Q: What does r²SCAN give for MgWPd6 (P4/mmm)?
A: The mean atomic volume is 15.0 A^3/atom.

Task: estimate the r²SCAN+rVV10 result for LiTl2CmCl6 (P-1).
Answer: total moment μ_tot 0.00 μB per formula unit

Q: What does r²SCAN give for the (111) surface of L21 Ni2MnGa?
A: The surface energy γ is 1.93 J/m2.

Q: What does r²SCAN give for Hf3Zr3AlBi2 (P-62m)?
A: The 5d-projected local density of states at the Fermi level per eV per hafnium atom is 0.17, the 4d-projected local density of states at the Fermi level per eV per zirconium atom is 0.38, the 3p-projected local density of states at the Fermi level per eV per aluminum atom is 0.026, the 6s-projected local density of states at the Fermi level per eV per bismuth atom is 0.001 and the 6p-projected local density of states at the Fermi level per eV per bismuth atom is 0.019.